First-principles data

monoclinic Bi2CuPtO6 [No. 14] was studied in r2SCAN+U, where its unit-cell volume (20 atoms) equals 260.4 Å³.
Within DFT (PBEsol), orthorhombic MgCd2Y3Cu3 [No. 38] is found to have a unit-cell volume of 363.4 Å³, a number of formula units Z of 2 and a volume per atom of 20.19 Å³.
Within r2SCAN+U, triclinic gallium vanadate (GaVO4) [No. 2] is found to have a unit-cell volume of 450.7 Å³ and a number of formula units Z of 6.
zincblende thallium antimonide was studied in r2SCAN+rVV10, where its unit-cell volume (Z = 4) equals 294.2 Å³.